First-principles data

Within DFT-PBE, Sn2Zn2Se3Te [Pmmm, orthorhombic] is found to have a volume of the unit cell (8 atoms) of 201.5 Å³.
CaSn2Te3 [Immm, orthorhombic] was studied in DFT-PBEsol, where its volume of the unit cell equals 377.4 Å³ and its number of formula units Z equals 2.
GdThPd2 [Amm2] was studied in DFT-r2SCAN, where its volume of the unit cell equals 189.5 Å³, its number of formula units Z equals 2 and its volume per atom equals 23.69 Å³.
Cu2ZnCrO4 [C2221] was studied in PBE+U, where its volume of the unit cell (32 atoms) equals 445.8 Å³.
NaGaO2 [P63/mmc] was studied in PET-MAD-S 1.6 (machine-learned potential), where its volume of the unit cell equals 98.08 Å³ and its number of atoms in the cell equals 8.
Within MACE-MPA-0 (machine-learned potential), Pd7Al3 [C2/m, monoclinic] is found to have a volume of the unit cell (Z = 2) of 297.4 Å³.
Within optB86b-vdW, As4Se3S3 [P31m, trigonal] is found to have a volume of the unit cell (10 atoms) of 256.1 Å³.
GeZr2O6 [Immm, orthorhombic] was studied in DFT-r2SCAN, where its volume of the unit cell equals 186.6 Å³ and its number of atoms in the cell equals 18.
Within r2SCAN+rVV10, Ta2Se3 [P21/m, monoclinic] is found to have a volume of the unit cell of 199.3 Å³ and a number of atoms in the cell of 10.
Within DFT-PBEsol, Pb2MgSbAs [Cmc21] is found to have a volume of the unit cell (Z = 4) of 565.5 Å³.
Ag3Cd [Pm-3m, cubic] was studied in SevenNet-l3i5 (machine-learned potential), where its volume of the unit cell (Z = 1) equals 74.88 Å³.
Within r2SCAN+D3(BJ), CuAu-ordered Ga2PAs is found to have a volume of the unit cell of 84.82 Å³ and a number of formula units Z of 1.